Task: estimate the r²SCAN+rVV10 result for CuMnInTe₃ [Cm, #8].
Answer: Cu–Te nearest-neighbor distance 2.56 Å, Mn–Te nearest-neighbor distance 2.70 Å and In–Te nearest-neighbor distance 2.77 Å

Task: estimate the r2SCAN result for Ti₆MoGa [P6̄m2, #187].
Answer: reflectivity (450 nm) 54 %, reflectivity (550 nm) 59 %, reflectivity (633 nm) 61 % and reflectivity (650 nm) 62 %

Task: estimate the r2SCAN result for rubidium metaphosphate [Pnma, #62] (remark: has imaginary modes; without LO-TO splitting).
Answer: highest Γ-point phonon frequency 1264 1/cm

Task: estimate the HSE06 result for orthorhombic bismuth trifluoride (remark: relaxed again to a c axis 6% longer than its try's).
Answer: B (HSE06) 33 GPa, modulus of rigidity from HSE06 29 GPa and HSE06 Young's modulus 68 GPa

Q: What does HSE06 give for Cd₃Zn₃SeTe₅ [P2/m, #10]?
A: The average DOS within approximately ±0.4 eV of the Fermi level is 0.181 states/eV per atom.

Task: estimate the r2SCAN result for amorphous Ge34S66 (remark: a learned potential made the glass).
Answer: static k value 7.153

Q: What does r2SCAN give for HfTi₂AgN [P4/mmm, #123]?
A: The net magnetization is 0.00 μB/atom.

Q: What does r²SCAN+rVV10 with HSE06 band edges give for TlI (010) on a BaTe₂ (112) substrate?
A: The valence-band offset (TlI minus BaTe₂) is -1.19 eV.

Q: What does r2SCAN give for YTiAu4 [P4/mmm]?
A: The DOS at the Fermi level is 0.38 per eV per atom.

Task: estimate the r²SCAN with HSE06 band edges result for a vacant calcium site in BaCa₂Si₃O₉ [P1̄, #2] (Wyckoff site 2i, x = 0.27, y = 0.22, z = 0.49) (remark: further charges may be stable).
Answer: (-/2-) thermodynamic transition level above the valence band edge 2.14 eV and (-/2-) thermodynamic transition level below the conduction band edge 4.37 eV

Q: What does r2SCAN give for SrAu₆Ga₂ [C2/m, #12]?
A: The electric field gradient (EFG) Vzz at strontium nuclei is -2.14 ×10²¹ V/m², the ηQ(Sr) is 0.38, the Sr NQCC (absolute value) is 15.8 MHz, the highest zero-field quadrupole resonance frequency of the Sr nuclei is 2.60 MHz, the electric field gradient (EFG) Vzz at gallium nuclei is 2.59 ×10²¹ V/m² and the ηQ(Ga) is 0.06.

Task: estimate the r²SCAN+U shifted to the HSE06 gap result for manganese hexafluorozirconate [R3̄, #148].
Answer: refractive index extrapolated to infinite wavelength 1.45, optical permittivity ε_opt 2.11, index of refraction n for 589 nm light 1.46, birefringence Δn at long wavelengths 0.002, optical birefringence at 589 nm 0.002 and Abbe number 63

Task: estimate the r2SCAN result for Sr₅Zn [P4/mmm, #123].
Answer: elastic modulus c11 32.8 GPa, elastic modulus c12 1.6 GPa, elastic modulus c13 10.1 GPa, elastic modulus c33 26.4 GPa, elastic modulus c44 10.2 GPa and elastic modulus c66 4.9 GPa

Q: What does r2SCAN give for TaMnSi [P6̄2m, #189]?
A: The electric field gradient (EFG) Vzz at tantalum nuclei is -7.18 ×10²¹ V/m², the ηQ(Ta) is 0.34, the Ta NQCC (absolute value) is 550 MHz, the highest zero-field quadrupole resonance frequency of the Ta nuclei is 116 MHz, the electric field gradient (EFG) Vzz at manganese nuclei is 0.97 ×10²¹ V/m² and the ηQ(Mn) is 0.03.

Q: What does r²SCAN+rVV10 give for C₂₀H₂₆O₁₆Zn₂ [P1̄, #2]?
A: The average QTAIM atomic volume of Zn is 9.6 Å3, the average QTAIM atomic volume of H is 4.0 Å3, the average QTAIM atomic volume of C is 8.4 Å3 and the average QTAIM atomic volume of O is 16.4 Å3.

Task: estimate the r²SCAN+rVV10 result for Ba₂ZnPaS₅ [Cmc2₁, #36].
Answer: largest magnetic moment from the spin density integrated over an atomic sphere 0.90 Bohr magnetons

Task: estimate the r²SCAN+rVV10 result for gibbsite aluminum hydroxide [P2₁/c, #14].
Answer: elastic modulus c46 -1.3 GPa

Task: estimate the r²SCAN+rVV10 result for ZrRuI₆ [P31m, #157] (absolute temperature 300 K).
Answer: median group velocity vg of the heat carriers in the direction of maximum thermal conductivity 1.6 km/s and median lifetime of the phonons responsible for heat conduction along the easiest heat-flow direction 12 ps

Q: What does HSE06+SOC give for electron transport in CaGaGe [P6₃/mmc, #194]?
A: The peak thermoelectric power factor per relaxation time at 900 K is 28 ×10¹⁰ W/(m K² s).

Q: What does r2SCAN give for Zr₂Zn₃Al [Pmm2, #25]?
A: The cell volume per atom is 17.2 Å³ per atom.

Q: What does r²SCAN+rVV10 give for amorphous Si:H (57 at.% Si and 43 at.% H, ρ = 1.873 g/cm³) (remark: a learned potential made the glass; this method failed its lab check; its conductivities tend to be low)?
A: The kAF (T = 600 K) is 0.514 W/mK.

Q: What does r2SCAN give for CrNiPt₃ [Cmcm, #63]?
A: The calculated VBM–CBM gap is 0.00 eV.

Task: estimate the r²SCAN+rVV10 with HSE06 band edges result for a vacant silver site in Ag₂Al₂TeSe₃ [C2, #5] (under the most favorable growth conditions for the defect).
Answer: formation energy at the VBM for charge state 0 1.08 eV and formation energy at the VBM for charge state -1 1.17 eV

Task: estimate the r2SCAN result for CaTa₄S₈ [P6₃/mmc, #194].
Answer: reflectivity (450 nm) 29 %, reflectivity (550 nm) 28 %, reflectivity (633 nm) 27 % and reflectivity (650 nm) 26 %